{"formula": "rock salt sodium fluoride", "case": "+3% (111) biaxial strain", "xc": "HSE06+BSE", "binding energy of the lowest direct exciton [eV]": 1.822, "energy of the lowest bright exciton [eV]": 6.506, "refractive index at 589 nm with excitons": 1.417, "expt.": "unstrained NaF (Fm-3m): exciton binding energy 0.8 eV, refractive index 1.326 (single crystal, average index)"}